{"formula": "GaAs(111)A deposited on GaP(111)B, lattice match 3", "xc": "r2SCAN+rVV10", "work of separation per unit interface area [J/m²]": 2.74, "shortest interatomic distance across the interface [Å]": 2.35, "interfacial dipole shift [eV]": -0.74}